DFT-r2SCAN gives InScO3 (Imma, orthorhombic) (remark: without LO-TO splitting) a top optical phonon of 683 cm⁻¹.